MACE-MPA-0 (machine-learned potential) run on MgZnCdBeSe4 (#82) finished: formation enthalpy = -0.8 eV atom⁻¹